Calculated properties

formula, symmetry, case, functional, result
C13H14N4OS, P21, -, r2SCAN+rVV10, energy separation ΔE to the next valence band 0.00 eV
Co21Ga2B6, Fm-3m, "(100) surface, ending in half a plane of Ga over B", r2SCAN meta-GGA, out-of-plane displacement of outer gallium atoms (positive away from the slab centre) -0.19 Å